{"formula": "Cu4PdTi", "sg": "#216", "xc": "r²SCAN", "Ti-3d N(E_F) per eV per Ti atom": 0.63, "Pd-4d N(E_F) per eV per Pd atom": 0.092, "Cu-3d N(E_F) per eV per Cu atom": 0.12}
{"formula": "Al2SrSb2", "sg": "#166", "case": "electrons as charge carriers", "xc": "HSE06 + spin-orbit coupling", "absolute Seebeck coefficient S(T = 900 K) at doping level N = 1e+18 cm⁻³ [μV K⁻¹]": -58, "absolute Seebeck coefficient S(T = 900 K) at doping level N = 1e+19 cm⁻³ [μV K⁻¹]": -219, "absolute Seebeck coefficient S(T = 900 K) at doping level N = 1e+20 cm⁻³ [μV K⁻¹]": -242, "absolute Seebeck coefficient S(T = 900 K) at doping level N = 1e+21 cm⁻³ [μV K⁻¹]": -90}